{"compound": "ScSiS3", "space_group": "P-31m", "system": "(0001) surface", "method": "r²SCAN+rVV10", "surface energy per unit area [J m-2]": 0.13}
{"compound": "BeRb2SiO4(110)", "space_group": "F-43m, No. 216", "method": "DFT (r2SCAN)", "surface energy per unit area [J m-2]": 0.42}
{"compound": "Fe2MnO4(103)", "space_group": "P4122, No. 91", "method": "r²SCAN+U", "remark": "may be polar", "surface energy per unit area [J m-2]": 1.26}
{"compound": "PtMn3N antiperovskite(100)", "method": "DFT (r2SCAN)", "surface energy per unit area [J m-2]": 1.56}
{"compound": "BaRuIrGe2", "space_group": "I-4m2", "system": "(100) surface, 12.8 Å film", "method": "PET-OMat-S (machine-learned potential)", "surface energy per unit area [J m-2]": 1.19}
{"compound": "Zn2Ca(101)", "space_group": "Imma, No. 74", "system": "top layer Ca, then 2 Zn", "method": "DFT (r2SCAN)", "surface energy per unit area [J m-2]": 1.10}
{"compound": "Al16LiTe8S16(110)", "space_group": "Cm, No. 8", "method": "DFT (r2SCAN)", "remark": "perhaps lowered by a distortion", "surface energy per unit area [J m-2]": 0.48}
{"compound": "TlScGeCl6(11-20)", "space_group": "P312, No. 149", "system": "6.7 Å film", "method": "DFT-PBEsol", "surface energy per unit area [J m-2]": 0.13}
{"compound": "Ag2Cu", "space_group": "Fmmm", "system": "(110) surface, 7.6 Å film", "method": "BEEF-vdW", "remark": "doubtful: it includes the strain energy of another functional's geometry", "surface energy per unit area [J m-2]": 1.04}
{"compound": "Sc3Se4(201)", "space_group": "Cmmm, No. 65", "method": "DFT (r2SCAN)", "surface energy per unit area [J m-2]": 0.46}
{"compound": "RuNiCuAl2", "space_group": "I4mm", "system": "(110) surface, 6.3 Å film", "method": "AM05", "remark": "doubtful: it includes the strain energy of another functional's geometry", "surface energy per unit area [J m-2]": 2.28}
{"compound": "SnCdNaKS4(100)", "space_group": "I-4, No. 82", "system": "7.0 Å film", "method": "hybrid DFT (HSE06)", "surface energy per unit area [J m-2]": 0.28}
{"compound": "SnS(001)", "space_group": "Cmcm, No. 63", "system": "top layer SnS, then SnS", "method": "r²SCAN+rVV10", "surface energy per unit area [J m-2]": 0.26}
{"compound": "SnGa4Sb2Se(211)", "space_group": "I-42m, No. 121", "method": "DFT (r2SCAN)", "surface energy per unit area [J m-2]": 0.54}
{"compound": "Al2Co4O9(01-12)", "space_group": "P-3c1, No. 165", "system": "no spin", "method": "DFT (r2SCAN)", "surface energy per unit area [J m-2]": 1.90}
{"compound": "SnCdTl2S4(100)", "space_group": "I-42m, No. 121", "method": "r²SCAN+rVV10", "surface energy per unit area [J m-2]": 0.35}
{"compound": "α-Mg3Bi2", "space_group": "P-3m1", "system": "(01-11) surface", "method": "r²SCAN+rVV10", "surface energy per unit area [J m-2]": 0.48}
{"compound": "Ho4AsS3(100)", "space_group": "Pm-3m, No. 221", "method": "DFT (r2SCAN)", "surface energy per unit area [J m-2]": 0.70}
{"compound": "LiSb2(110)", "space_group": "Fm-3m, No. 225", "method": "r²SCAN+rVV10", "remark": "perhaps lowered by a distortion", "surface energy per unit area [J m-2]": 0.33}
{"compound": "Pd5CaP2(103)", "space_group": "Immm, No. 71", "system": "top layer P, then 2 Pd", "method": "DFT (r2SCAN)", "surface energy per unit area [J m-2]": 1.06}
{"compound": "AlPdY(101)", "space_group": "Pnma, No. 62", "system": "top layer YPd, then Y", "method": "DFT (r2SCAN)", "surface energy per unit area [J m-2]": 1.23}
{"compound": "SbSe2(20-1)", "space_group": "C2/m, No. 12", "system": "top layer Se, then Se and Sb", "method": "r²SCAN+rVV10", "surface energy per unit area [J m-2]": 0.18}
{"compound": "GaInNSb(100)", "space_group": "Pmn21, No. 31", "system": "7.6 Å film", "method": "DFT-PBEsol", "surface energy per unit area [J m-2]": 0.37}
{"compound": "γ-Ca2SiO4(100)", "space_group": "Pnma, No. 62", "system": "top layer Ca, then 2 O", "method": "DFT (r2SCAN)", "surface energy per unit area [J m-2]": 1.09}
{"compound": "CoFe3Si4(0001)", "space_group": "P31, No. 144", "method": "DFT (r2SCAN)", "surface energy per unit area [J m-2]": 2.23}
{"compound": "Ag2SeO4", "space_group": "Fddd", "system": "(010) surface", "method": "DFT (r2SCAN)", "surface energy per unit area [J m-2]": 0.34}
{"compound": "Mn3Fe2Co", "space_group": "Cmm2", "system": "(010) surface, 3.9 Å film", "method": "MACE-MPA-0 (machine-learned potential)", "surface energy per unit area [J m-2]": 2.21}
{"compound": "ZnCoFe(100)", "space_group": "I4mm, No. 107", "system": "11.4 Å film", "method": "PET-OMat-S (machine-learned potential)", "surface energy per unit area [J m-2]": 2.08}
{"compound": "ordered In0.5Ga0.5P0.25Sb0.75(11-20)", "space_group": "P3m1, No. 156", "system": "8.7 Å film", "method": "PET-OMat-S (machine-learned potential)", "surface energy per unit area [J m-2]": 0.34}
{"compound": "Cd4OS3(010)", "space_group": "Pmn21, No. 31", "method": "DFT (r2SCAN)", "surface energy per unit area [J m-2]": 0.48}
{"compound": "monoclinic beta-MoO3(110)", "method": "r²SCAN+U", "surface energy per unit area [J m-2]": 0.42}
{"compound": "VO(111)", "space_group": "Pmmn, No. 59", "method": "r²SCAN+U", "surface energy per unit area [J m-2]": 1.93}